Calculated properties

At the DFT (r2SCAN) level, Hf6Ni7Al16 (Fm-3m) shows a shear elastic modulus of 106 GPa, a modulus of elasticity in tension of 256 GPa, a Poisson's ratio of 0.21, a crystallographic density D$_x$ of 7.45 g/cm³, a bulk modulus −V(∂P/∂V) of 146 GPa and an A^U of 0.08.

According to DFT (r2SCAN), monoclinic Mg$_3$SeS$_2$ (Cc, monoclinic) (remark: signs depend on the cell's orientation) has a lattice-mediated part of the Pockels coefficient r$_{33}$ of -0.79 pm/V, a lattice-mediated part of the Pockels coefficient r$_{21}$ of -0.57 pm/V, a lattice-mediated part of the Pockels coefficient r$_{62}$ of -0.57 pm/V, a lattice-mediated part of the Pockels coefficient r$_{11}$ of 0.56 pm/V, a lattice-mediated part of the Pockels coefficient r$_{13}$ of 0.41 pm/V and a lattice-mediated part of the Pockels coefficient r$_{23}$ of 0.40 pm/V.